[HSE06 + SOC] ZnGeSe2 (space group P3m1): undoped electrical conductivity over relaxation time along the a axis at 900 K = 0.00087 ×10¹⁸ per Ω m s, conductivity-to-relaxation-time ratio (undoped, c direction, 900 K) = 0.00035 ×10¹⁸ per Ω m s
[r2SCAN + SOC] MgZnPtO4 (space group Imma): undoped electrical conductivity over relaxation time along the a axis at 900 K = 0.0011 ×10¹⁸ per Ω m s, ratio of b-axis electrical conductivity to relaxation time at 900 K without doping = 0.00095 ×10¹⁸ per Ω m s, conductivity-to-relaxation-time ratio (undoped, c direction, 900 K) = 0.0011 ×10¹⁸ per Ω m s
[HSE06 + SOC] LaMgGa (space group P-62m): undoped electrical conductivity over relaxation time along the a axis at 300 K = 13 ×10¹⁸ per Ω m s, undoped electrical conductivity over relaxation time along the a axis at 600 K = 16 ×10¹⁸ per Ω m s, undoped electrical conductivity over relaxation time along the a axis at 900 K = 21 ×10¹⁸ per Ω m s, conductivity-to-relaxation-time ratio (undoped, c direction, 300 K) = 38 ×10¹⁸ per Ω m s, conductivity-to-relaxation-time ratio (undoped, c direction, 600 K) = 47 ×10¹⁸ per Ω m s, conductivity-to-relaxation-time ratio (undoped, c direction, 900 K) = 58 ×10¹⁸ per Ω m s
[r2SCAN + SOC] K2SrCdSb2 (space group Pmc2_1) (remark: The undoped crystal's own electrons and holes change the coefficient by 10 μV/K or more up to 10¹⁸ per cm³ at 600 K and up to 10¹⁹ at 900 K, and the second set's often at heavier doping and lower temperature too. Those values hang on the gap, and on giving electrons and holes the same relaxation time. r2SCAN usually makes a gap too narrow. HSE06 gives these bands a gap of 0.73 eV): conductivity-to-relaxation-time ratio (undoped, c direction, 300 K) = 1.4e-05 ×10¹⁸ per Ω m s, conductivity-to-relaxation-time ratio (undoped, c direction, 600 K) = 0.010 ×10¹⁸ per Ω m s, conductivity-to-relaxation-time ratio (undoped, c direction, 900 K) = 0.11 ×10¹⁸ per Ω m s
[r2SCAN + SOC] Sr5As2P6 (space group C2/m) (remark: The undoped crystal's own electrons and holes change the coefficient by 10 μV/K or more up to 10¹⁸ per cm³ at 900 K, and the second set's often at heavier doping and lower temperature too. Those values hang on the gap, and on giving electrons and holes the same relaxation time. r2SCAN usually makes a gap too narrow. HSE06 gives these bands a gap of 1.70 eV): intrinsic conductivity normalised by the relaxation time τ at 900 K = 0.0032 ×10¹⁸ per Ω m s
[r2SCAN + SOC] Hf2Pd2InBi (space group I-42d) (remark: The undoped crystal's own electrons and holes change the coefficient by 10 μV/K or more up to 10¹⁹ per cm³ at 600 K and up to 10²⁰ at 900 K, and the second set's often at heavier doping and lower temperature too. Those values, of which some even have their sign reversed, hang on the gap, and on giving electrons and holes the same relaxation time. HSE06 gives these bands a gap of 0.46 eV): undoped electrical conductivity over relaxation time along the a axis at 300 K = 0.0026 ×10¹⁸ per Ω m s, undoped electrical conductivity over relaxation time along the a axis at 600 K = 0.30 ×10¹⁸ per Ω m s, undoped electrical conductivity over relaxation time along the a axis at 900 K = 1.8 ×10¹⁸ per Ω m s, conductivity-to-relaxation-time ratio (undoped, c direction, 300 K) = 0.0021 ×10¹⁸ per Ω m s, conductivity-to-relaxation-time ratio (undoped, c direction, 600 K) = 0.28 ×10¹⁸ per Ω m s, conductivity-to-relaxation-time ratio (undoped, c direction, 900 K) = 1.7 ×10¹⁸ per Ω m s
[r2SCAN + SOC] Sb3SeS3 (space group P-1) (remark: The undoped crystal's own electrons and holes change the coefficient by 10 μV/K or more up to 10²¹ per cm³ at 300 K, up to 10²¹ at 600 K and up to 10²¹ at 900 K, and the second set's often at heavier doping and lower temperature too. Those values, of which some even have their sign reversed, hang on the overlap, and on giving electrons and holes the same relaxation time. r2SCAN can close a real gap. HSE06 gives these bands no gap): relaxation-time-normalized conductivity at 300 K (undoped, third-highest principal value) = 11 ×10¹⁸ per Ω m s, relaxation-time-normalized conductivity at 600 K (undoped, third-highest principal value) = 10 ×10¹⁸ per Ω m s, relaxation-time-normalized conductivity at 900 K (undoped, third-highest principal value) = 10 ×10¹⁸ per Ω m s
[r2SCAN + SOC] Ir2S3 (space group Pbcn) (remark: The undoped crystal's own electrons and holes change the coefficient by 10 μV/K or more up to 10¹⁸ per cm³ at 900 K, and the second set's often at heavier doping and lower temperature too. Those values hang on the gap, and on giving electrons and holes the same relaxation time. r2SCAN usually makes a gap too narrow): undoped electrical conductivity over relaxation time along the a axis at 600 K = 0.00027 ×10¹⁸ per Ω m s, undoped electrical conductivity over relaxation time along the a axis at 900 K = 0.013 ×10¹⁸ per Ω m s, ratio of b-axis electrical conductivity to relaxation time at 600 K without doping = 0.00033 ×10¹⁸ per Ω m s, ratio of b-axis electrical conductivity to relaxation time at 900 K without doping = 0.018 ×10¹⁸ per Ω m s, conductivity-to-relaxation-time ratio (undoped, c direction, 600 K) = 0.00070 ×10¹⁸ per Ω m s, conductivity-to-relaxation-time ratio (undoped, c direction, 900 K) = 0.037 ×10¹⁸ per Ω m s
[r2SCAN + SOC] rhombohedral BaBiO3 (space group R-3) (remark: The undoped crystal's own electrons and holes change the coefficient by 10 μV/K or more up to 10¹⁸ per cm³ at 300 K, up to 10²⁰ at 600 K and up to 10²⁰ at 900 K, and the second set's often at heavier doping and lower temperature too. Those values, of which some even have their sign reversed, hang on the gap, and on giving electrons and holes the same relaxation time. r2SCAN usually makes a gap too narrow. HSE06 gives these bands a gap of 0.67 eV): intrinsic conductivity normalised by the relaxation time τ at 300 K = 0.027 ×10¹⁸ per Ω m s, intrinsic conductivity normalised by the relaxation time τ at 600 K = 1.1 ×10¹⁸ per Ω m s, intrinsic conductivity normalised by the relaxation time τ at 900 K = 4.3 ×10¹⁸ per Ω m s
[HSE06 + SOC] GaGeAsSe (space group P3m1): undoped electrical conductivity over relaxation time along the a axis at 600 K = 0.00013 ×10¹⁸ per Ω m s, undoped electrical conductivity over relaxation time along the a axis at 900 K = 0.0089 ×10¹⁸ per Ω m s, conductivity-to-relaxation-time ratio (undoped, c direction, 600 K) = 0.00029 ×10¹⁸ per Ω m s, conductivity-to-relaxation-time ratio (undoped, c direction, 900 K) = 0.019 ×10¹⁸ per Ω m s
[r2SCAN + SOC] PrAuGe (space group P63mc) (remark: The undoped crystal's own electrons and holes change the coefficient by 10 μV/K or more up to 10²¹ per cm³ at 300 K, up to 10²¹ at 600 K and up to 10²¹ at 900 K, and the second set's often at heavier doping and lower temperature too. Those values, of which some even have their sign reversed, hang on the overlap, and on giving electrons and holes the same relaxation time. r2SCAN can close a real gap. In the DFT code and without spin-orbit coupling, HSE06 gives these bands no gap): undoped electrical conductivity over relaxation time along the a axis at 300 K = 120 ×10¹⁸ per Ω m s, undoped electrical conductivity over relaxation time along the a axis at 600 K = 120 ×10¹⁸ per Ω m s, undoped electrical conductivity over relaxation time along the a axis at 900 K = 120 ×10¹⁸ per Ω m s, conductivity-to-relaxation-time ratio (undoped, c direction, 300 K) = 42 ×10¹⁸ per Ω m s, conductivity-to-relaxation-time ratio (undoped, c direction, 600 K) = 44 ×10¹⁸ per Ω m s, conductivity-to-relaxation-time ratio (undoped, c direction, 900 K) = 48 ×10¹⁸ per Ω m s
[r2SCAN + SOC] Pd2P2O7 (space group C2/c) (remark: The undoped crystal's own electrons and holes change the coefficient by 10 μV/K or more up to 10¹⁹ per cm³ at 900 K, and the second set's often at heavier doping and lower temperature too. Those values, of which some even have their sign reversed, hang on the gap, and on giving electrons and holes the same relaxation time. r2SCAN usually makes a gap too narrow. HSE06 gives these bands a gap of 2.85 eV; The holes are so heavy that they may hop rather than move in bands, which the calculation assumes): intrinsic conductivity normalised by the relaxation time τ at 600 K = 0.00027 ×10¹⁸ per Ω m s, intrinsic conductivity normalised by the relaxation time τ at 900 K = 0.015 ×10¹⁸ per Ω m s
[HSE06 + SOC] monoclinic Cu2GeS3 (space group Cc): intrinsic conductivity normalised by the relaxation time τ at 600 K = 4.1e-05 ×10¹⁸ per Ω m s, intrinsic conductivity normalised by the relaxation time τ at 900 K = 0.0038 ×10¹⁸ per Ω m s
[r2SCAN + SOC] TiRhAs (space group Pnma) (remark: The undoped crystal's own electrons and holes change the coefficient by 10 μV/K or more up to 10²¹ per cm³ at 300 K, up to 10²¹ at 600 K and up to 10²¹ at 900 K, and the second set's often at heavier doping and lower temperature too. Those values hang on the overlap, and on giving electrons and holes the same relaxation time. r2SCAN can close a real gap. HSE06 gives these bands no gap): conductivity-to-relaxation-time ratio (undoped, c direction, 300 K) = 19 ×10¹⁸ per Ω m s, conductivity-to-relaxation-time ratio (undoped, c direction, 600 K) = 24 ×10¹⁸ per Ω m s, conductivity-to-relaxation-time ratio (undoped, c direction, 900 K) = 28 ×10¹⁸ per Ω m s
[r2SCAN + SOC] Y3In3ZrSe8 (space group R-3m) (remark: The undoped crystal's own electrons and holes change the coefficient by 10 μV/K or more up to 10¹⁸ per cm³ at 300 K, up to 10¹⁹ at 600 K and up to 10¹⁹ at 900 K, and the second set's often at heavier doping and lower temperature too. Those values hang on the gap, and on giving electrons and holes the same relaxation time. r2SCAN usually makes a gap too narrow. HSE06 gives these bands a gap of 0.48 eV): undoped electrical conductivity over relaxation time along the a axis at 300 K = 0.025 ×10¹⁸ per Ω m s, undoped electrical conductivity over relaxation time along the a axis at 600 K = 0.47 ×10¹⁸ per Ω m s, undoped electrical conductivity over relaxation time along the a axis at 900 K = 1.5 ×10¹⁸ per Ω m s, conductivity-to-relaxation-time ratio (undoped, c direction, 300 K) = 0.043 ×10¹⁸ per Ω m s, conductivity-to-relaxation-time ratio (undoped, c direction, 600 K) = 0.81 ×10¹⁸ per Ω m s, conductivity-to-relaxation-time ratio (undoped, c direction, 900 K) = 2.6 ×10¹⁸ per Ω m s
[r2SCAN + SOC] SrSb2 (space group P2_1/m) (remark: The undoped crystal's own electrons and holes change the coefficient by 10 μV/K or more up to 10¹⁹ per cm³ at 300 K, up to 10²⁰ at 600 K and up to 10²⁰ at 900 K, and the second set's often at heavier doping and lower temperature too. Those values, of which some even have their sign reversed, hang on the gap, and on giving electrons and holes the same relaxation time. r2SCAN usually makes a gap too narrow. HSE06 gives these bands a gap of 0.07 eV): intrinsic conductivity normalised by the relaxation time τ at 300 K = 1.4 ×10¹⁸ per Ω m s, intrinsic conductivity normalised by the relaxation time τ at 600 K = 6.6 ×10¹⁸ per Ω m s, intrinsic conductivity normalised by the relaxation time τ at 900 K = 14 ×10¹⁸ per Ω m s
[r2SCAN + SOC] BaZnGe (space group P6_3/mmc) (remark: The undoped crystal's own electrons and holes change the coefficient by 10 μV/K or more up to 10²¹ per cm³ at 300 K, up to 10²¹ at 600 K and up to 10²¹ at 900 K, and the second set's often at heavier doping and lower temperature too. Those values, of which some even have their sign reversed, hang on the overlap, and on giving electrons and holes the same relaxation time. r2SCAN can close a real gap. HSE06 gives these bands no gap): undoped electrical conductivity over relaxation time along the a axis at 300 K = 91 ×10¹⁸ per Ω m s, undoped electrical conductivity over relaxation time along the a axis at 600 K = 92 ×10¹⁸ per Ω m s, undoped electrical conductivity over relaxation time along the a axis at 900 K = 95 ×10¹⁸ per Ω m s, conductivity-to-relaxation-time ratio (undoped, c direction, 300 K) = 26 ×10¹⁸ per Ω m s, conductivity-to-relaxation-time ratio (undoped, c direction, 600 K) = 26 ×10¹⁸ per Ω m s, conductivity-to-relaxation-time ratio (undoped, c direction, 900 K) = 27 ×10¹⁸ per Ω m s
[r2SCAN + SOC] RuAsP (space group Pmn2_1) (remark: The undoped crystal's own electrons and holes change the coefficient by 10 μV/K or more up to 10¹⁹ per cm³ at 600 K and up to 10²⁰ at 900 K, and the second set's often at heavier doping and lower temperature too. Those values hang on the gap, and on giving electrons and holes the same relaxation time. r2SCAN usually makes a gap too narrow. HSE06 gives these bands a gap of 0.95 eV): undoped electrical conductivity over relaxation time along the a axis at 300 K = 0.00024 ×10¹⁸ per Ω m s, undoped electrical conductivity over relaxation time along the a axis at 600 K = 0.075 ×10¹⁸ per Ω m s, undoped electrical conductivity over relaxation time along the a axis at 900 K = 0.73 ×10¹⁸ per Ω m s, ratio of b-axis electrical conductivity to relaxation time at 300 K without doping = 0.00021 ×10¹⁸ per Ω m s, ratio of b-axis electrical conductivity to relaxation time at 600 K without doping = 0.068 ×10¹⁸ per Ω m s, ratio of b-axis electrical conductivity to relaxation time at 900 K without doping = 0.68 ×10¹⁸ per Ω m s
[HSE06 + SOC] CdGaSbSe (space group R3m): undoped electrical conductivity over relaxation time along the a axis at 600 K = 0.0016 ×10¹⁸ per Ω m s, undoped electrical conductivity over relaxation time along the a axis at 900 K = 0.031 ×10¹⁸ per Ω m s, conductivity-to-relaxation-time ratio (undoped, c direction, 600 K) = 0.0012 ×10¹⁸ per Ω m s, conductivity-to-relaxation-time ratio (undoped, c direction, 900 K) = 0.026 ×10¹⁸ per Ω m s
[HSE06 + SOC] HgCd4Te5 (space group R3m): undoped electrical conductivity over relaxation time along the a axis at 600 K = 0.0020 ×10¹⁸ per Ω m s, undoped electrical conductivity over relaxation time along the a axis at 900 K = 0.040 ×10¹⁸ per Ω m s
[r2SCAN + SOC] TlInS2 (space group R-3m) (remark: The undoped crystal's own electrons and holes change the coefficient by 10 μV/K or more up to 10¹⁸ per cm³ at 900 K, and the second set's often at heavier doping and lower temperature too. Those values hang on the gap, and on giving electrons and holes the same relaxation time. r2SCAN usually makes a gap too narrow. HSE06 gives these bands a gap of 1.21 eV): intrinsic conductivity normalised by the relaxation time τ at 600 K = 0.0015 ×10¹⁸ per Ω m s, intrinsic conductivity normalised by the relaxation time τ at 900 K = 0.049 ×10¹⁸ per Ω m s
[r2SCAN + SOC] RuSbAs (space group Pmn2_1) (remark: The undoped crystal's own electrons and holes change the coefficient by 10 μV/K or more up to 10¹⁹ per cm³ at 600 K and up to 10²⁰ at 900 K, and the second set's often at heavier doping and lower temperature too. Those values hang on the gap, and on giving electrons and holes the same relaxation time. r2SCAN usually makes a gap too narrow. HSE06 gives these bands a gap of 0.72 eV): intrinsic conductivity normalised by the relaxation time τ at 300 K = 0.0021 ×10¹⁸ per Ω m s, intrinsic conductivity normalised by the relaxation time τ at 600 K = 0.27 ×10¹⁸ per Ω m s, intrinsic conductivity normalised by the relaxation time τ at 900 K = 1.9 ×10¹⁸ per Ω m s
[HSE06 + SOC] Cd7ZnTe8 (space group F-43m): intrinsic conductivity normalised by the relaxation time τ at 900 K = 0.0012 ×10¹⁸ per Ω m s
[r2SCAN + SOC] Zr2FePdBi2 (space group I-42d) (remark: The undoped crystal's own electrons and holes change the coefficient by 10 μV/K or more up to 10¹⁸ per cm³ at 600 K and up to 10¹⁹ at 900 K, and the second set's often at heavier doping and lower temperature too. Those values, of which some even have their sign reversed, hang on the gap, and on giving electrons and holes the same relaxation time. HSE06 gives these bands a gap of 1.00 eV): intrinsic conductivity normalised by the relaxation time τ at 600 K = 0.0079 ×10¹⁸ per Ω m s, intrinsic conductivity normalised by the relaxation time τ at 900 K = 0.17 ×10¹⁸ per Ω m s